Simulation summary

La3CuAl3Sn2 [P-62m] / r2SCAN / mean interband ε″ (800–2500 nm): 26